Within rev-vdW-DF2, CaBr2 (space group R-3m) is found to have a unit cell volume (hexagonal axes, Z = 3) of 290.6 Å³.
Within EAM (force field), Pd2Au8Ag (space group C2/m) is found to have a unit cell volume of 363.1 Å³ and a number of formula units Z of 2.
HfW3Mo2N6 (space group C2/m) was studied in PBE, where its volume of the conventional unit cell (Z = 2) equals 250.8 Å³.
Within PBEsol, BaFe2P2O8 (space group R-3) is found to have a conventional cell volume (hexagonal axes) of 472.8 Å³ and a number of atoms in the cell of 39.
Within rVV10, rock-salt tantalum carbide is found to have a volume of the conventional unit cell (Z = 4) of 91.78 Å³.
HfMo2N3 (space group P-3m1) was studied in PBEsol, where its unit cell volume equals 124.2 Å³ and its number of atoms in the cell equals 12.
Y2Sc4AlN7 (space group R3m) was studied in PBE, where its conventional cell volume (hexagonal axes, Z = 3) equals 503.8 Å³ and its volume per atom equals 12.00 Å³.
VFeMo6B8 (space group Cm) was studied in PET-OMat-S (machine-learned potential), where its unit cell volume equals 320.1 Å³ and its number of atoms in the cell equals 32.
LaPtBiO6 (space group P312) was studied in HISS, where its volume of the unit cell (Z = 1) equals 128.4 Å³ and its volume per atom equals 14.26 Å³.
Within PET-MAD-S 1.6 (machine-learned potential), Au4AgGa (space group Cmmm) is found to have a unit cell volume of 209.3 Å³ and a number of atoms in the cell of 12.
Within r²SCAN, GdHg (space group Pm-3m) is found to have a unit-cell volume of 51.92 Å³ and a number of formula units Z of 1.
BiSbSSe2 (space group P2/m) was studied in r2SCAN+D3(BJ), where its unit-cell volume equals 270.8 Å³, its number of formula units Z equals 2 and its volume per atom equals 27.08 Å³.
LaCoSi3 (space group Fmm2) was studied in r²SCAN, where its unit cell volume (20 atoms) equals 334.8 Å³.
1T-niobium ditelluride was studied in rev-vdW-DF2, where its conventional cell volume (Z = 1) equals 79.47 Å³.
Within PET-OMAD-S+D3(BJ) (machine-learned potential), HgZnSeTe (space group R3m) is found to have a volume of the conventional unit cell (hexagonal axes, 12 atoms) of 327.6 Å³.
Na3AlS3 (space group P2_1/c) was studied in r²SCAN, where its cell volume V equals 1234 Å³ and its number of atoms in the cell equals 56.